Simulation summary

* NH4KI2 in I41/amd: r²SCAN m* of holes parallel to the (001) plane 2.6 m_0, hole effective mass along the c axis 2.9 m_0
* NdSeCl in No. 62: r2SCAN+rVV10 hole effective mass along the c axis 0.24 m_0, mh* along b 0.62 m_0
* CaSn3S4 in No. 6: r2SCAN+rVV10 mh* along b 0.15 m_0, hole effective mass at 13° from the a* axis 0.17 m_0, effective hole mass along a direction tilted 13° from the c axis 0.63 m_0
* C11H11BrO2 in No. 2: r2SCAN+rVV10 hole effective mass along a direction 24° from [101] 14 m_0, hole effective mass along a direction 18° from [10−1] 19 m_0
* CsK2BSe3 in No. 59: r2SCAN+rVV10 mh* along a 1.0 m_0, hole effective mass along the c axis 1.2 m_0, mh* along b 3.7 m_0
* LiMnOsO6 in C2: r²SCAN mh* along b 4.2 m_0, effective hole mass along a direction tilted 6° from the c axis 8.0 m_0, hole effective mass at 6° from the a* axis 17 m_0
* K2Ce(PO4)2 in No. 14: r²SCAN mh* along b 12 m_0, effective hole mass along a direction tilted 2° from the c axis 15 m_0, hole effective mass at 2° from the a* axis 34 m_0
* AgPbCuO4 in No. 74: r²SCAN mh* along a 0.86 m_0, hole effective mass along the c axis 1.8 m_0, mh* along b 7.6 m_0
* NpVI6 in P-31m: r2SCAN+U+rVV10 m* of holes parallel to the (001) plane 7.2 m_0, hole effective mass along the c axis 5.0 m_0
* C12H24CaCl2N6O7 in No. 5: r2SCAN+rVV10 mh* along b 1.4 m_0
* Li14MgSi4 in I-42d: r²SCAN m* of holes parallel to the (001) plane 0.95 m_0, hole effective mass along the c axis 1.1 m_0
* RbOsF8 in No. 129: r²SCAN hole effective mass along the c axis 47 m_0
* CsUVO6 in No. 14: r²SCAN mh* along b 3.4 m_0, hole effective mass along a direction 14° from [10−1] 7.7 m_0, hole effective mass along a direction 7° from [101] 15 m_0
* K2SrPa2O7 in No. 139: r²SCAN m* of holes parallel to the (001) plane 4.2 m_0, hole effective mass along the c axis 11 m_0
* Cu4O(PO4)2 in Pnma: r²SCAN mh* along a 3.9 m_0, mh* along b 35 m_0, hole effective mass along the c axis 47 m_0
* PdSBr2 in P-1: r2SCAN+rVV10 hole effective mass along a direction 9° from [011] 0.61 m_0, hole effective mass along a direction 13° from [1−11] 3.7 m_0, hole effective mass at 11° from the a* axis 6.2 m_0